{"formula": "strontium copper oxide (Sr2CuO3)", "sg": "Immm", "xc": "PBEsol+DMFT at 600 K", "share of the density of states projected onto magnetic ions at the poorer gap edge in dynamical mean-field theory (0 if there is no gap or a wide band sets it) [%]": 48}
{"formula": "Ba2BiIrO6", "sg": "R-3", "case": "j: 0.3, double counting: following, bands: pbesol, kelvin: 600", "xc": "PBEsol+DMFT at 600 K with J = 0.3 eV", "share of the density of states projected onto magnetic ions at the poorer gap edge in dynamical mean-field theory (0 if there is no gap or a wide band sets it) [%]": 0.00}
{"formula": "h-Fe3O4", "sg": "Cmcm", "case": "u: 5.2, double counting: following, bands: pbesol, kelvin: 600", "xc": "PBEsol+DMFT at 600 K with U = 5.2 eV", "share of the density of states projected onto magnetic ions at the poorer gap edge in dynamical mean-field theory (0 if there is no gap or a wide band sets it) [%]": 43}
{"formula": "CoNi", "sg": "R-3m", "case": "u: 7.7, double counting: fixed, bands: pbesol, kelvin: 600", "xc": "PBEsol+DMFT at 600 K with U = 7.7 eV and a fixed double counting", "share of the density of states projected onto magnetic ions at the poorer gap edge in dynamical mean-field theory (0 if there is no gap or a wide band sets it) [%]": 0.00}
{"formula": "V2Fe4SnGe", "sg": "P4/mmm", "case": "double counting: fixed, bands: pbesol, kelvin: 600", "xc": "PBEsol+DMFT at 600 K with a fixed double counting", "share of the density of states projected onto magnetic ions at the poorer gap edge in dynamical mean-field theory (0 if there is no gap or a wide band sets it) [%]": 0.00}
{"formula": "chromium niobium nitride (Cr2NbN2)", "sg": "P-3", "case": "double counting: fixed, bands: r2scan, kelvin: 600", "xc": "r2SCAN+DMFT at 600 K with a fixed double counting", "share of the density of states projected onto magnetic ions at the poorer gap edge in dynamical mean-field theory (0 if there is no gap or a wide band sets it) [%]": 0.00}
{"formula": "V-Mn compound VMn", "sg": "Pm-3m", "case": "j: 1.0, double counting: fixed, bands: r2scan, kelvin: 600", "xc": "r2SCAN+DMFT at 600 K with J = 1 eV and a fixed double counting", "share of the density of states projected onto magnetic ions at the poorer gap edge in dynamical mean-field theory (0 if there is no gap or a wide band sets it) [%]": 0.00}
{"formula": "Co-Ni compound Co2Ni", "sg": "Cmcm", "case": "double counting: fixed, bands: pbesol, kelvin: 600", "xc": "PBEsol+DMFT at 600 K with a fixed double counting", "share of the density of states projected onto magnetic ions at the poorer gap edge in dynamical mean-field theory (0 if there is no gap or a wide band sets it) [%]": 0.00, "mean long-time local moment on cobalt in dynamical mean-field theory [μ_B]": 0.87}
{"formula": "L21 Mn2SiTi", "case": "double counting: fixed, bands: pbesol, kelvin: 600", "xc": "PBEsol+DMFT at 600 K with a fixed double counting", "share of the density of states projected onto magnetic ions at the poorer gap edge in dynamical mean-field theory (0 if there is no gap or a wide band sets it) [%]": 0.00}
{"formula": "Ta-Ru compound TaRu3", "sg": "P-6m2", "xc": "r2SCAN+DMFT at 600 K with a fixed double counting", "share of the density of states projected onto magnetic ions at the poorer gap edge in dynamical mean-field theory (0 if there is no gap or a wide band sets it) [%]": 0.00}
{"formula": "CrTh2N4", "sg": "I4/mmm", "case": "double counting: following, bands: pbesol, kelvin: 600", "xc": "PBEsol+DMFT at 600 K", "share of the density of states projected onto magnetic ions at the poorer gap edge in dynamical mean-field theory (0 if there is no gap or a wide band sets it) [%]": 0.00}
{"formula": "titanium iron germanide (Ti3Fe4Ge)", "sg": "P4/mmm", "case": "double counting: fixed, bands: r2scan, kelvin: 600", "xc": "r2SCAN+DMFT at 600 K with a fixed double counting", "share of the density of states projected onto magnetic ions at the poorer gap edge in dynamical mean-field theory (0 if there is no gap or a wide band sets it) [%]": 0.00}